Simulation summary

B2 MnNi [Pm-3m]
functional: PET-OMat-S (machine-learned potential)
volume of the unit cell (Z = 1): 24.70 Å³

Mo4ZrSc [F-43m]
functional: DFT (r2SCAN)
volume of the unit cell (24 atoms): 435.1 Å³

Cs2SnBr3I3 [Fmm2]
functional: DFT (PBE)
volume of the unit cell: 1601 Å³
number of formula units Z: 4

BiPb7Rb24F48 [P1]
functional: DFT (r2SCAN)
volume of the unit cell: 1614 Å³
number of atoms in the cell: 80

Hg2SnSiP4 [I-4]
functional: vdW-DF-C09
volume of the unit cell: 370.6 Å³
number of atoms in the cell: 16

RuSc6P2 [P-62m]
functional: DFT (r2SCAN)
volume of the unit cell (9 atoms): 173.1 Å³

Be2GeS4 [I-42m]
functional: r2SCANh
volume of the unit cell: 245.6 Å³
number of formula units Z: 2

AuCoBa2N [P4/mmm]
functional: DFT (r2SCAN)
volume of the unit cell (Z = 1): 116.8 Å³

Ir6YGe4 [P-6m2]
functional: DFT (r2SCAN)
volume of the unit cell (Z = 1): 172.2 Å³
volume per atom: 15.65 Å³

Re3B [Cmcm]
functional: MACE-MPA-0 (machine-learned potential)
volume of the unit cell (Z = 4): 202.0 Å³

CuNiPdY3Si3 [P-6]
functional: HISS
volume of the unit cell (9 atoms): 158.1 Å³
volume per atom: 17.57 Å³

CoPt2Ni [Pmmm]
functional: DFT (PBE)
volume of the unit cell (Z = 1): 53.76 Å³
volume per atom: 13.44 Å³

Cu6OF11 [P1]
functional: DFT (r2SCAN)
volume of the unit cell: 200.7 Å³
number of formula units Z: 1

TiS2 [Pa-3]
functional: DFT (PBEsol)
volume of the unit cell: 208.4 Å³
number of atoms in the cell: 12
volume per atom: 17.37 Å³

Cu [Fm-3m]
functional: CHGNet 0.3.0 (machine-learned potential)
volume of the unit cell: 47.31 Å³
number of atoms in the cell: 4

TaLuO4 [Cmmm]
functional: MACE-MPA-0 (machine-learned potential)
volume of the unit cell (Z = 2): 155.4 Å³
volume per atom: 12.95 Å³

In3Se [R-3m]
functional: DFT (r2SCAN)
volume of the unit cell (hexagonal axes): 321.2 Å³
number of formula units Z: 3

ZnPdLa2 [Fm-3m]
functional: DFT (r2SCAN)
volume of the unit cell (16 atoms): 410.2 Å³

Fe3P [I-4]
functional: PET-OMat-S (machine-learned potential)
volume of the unit cell: 356.6 Å³
number of formula units Z: 8

GeSiCSn [R3m]
functional: rVV10
volume of the unit cell (hexagonal axes): 220.8 Å³
number of atoms in the cell: 12

WS2 [P-6m2]
functional: rVV10
volume of the unit cell (3 atoms): 60.25 Å³
volume per atom: 20.08 Å³

defect chalcopyrite Al2ZnSe4
functional: DFT (PBE)
volume of the unit cell (Z = 2): 347.9 Å³

LiNbRuSi [F-43m]
functional: GAM
volume of the unit cell (16 atoms): 211.3 Å³

MnKSb [P4/nmm]
functional: r2SCAN+rVV10
volume of the unit cell (Z = 2): 174.3 Å³
volume per atom: 29.04 Å³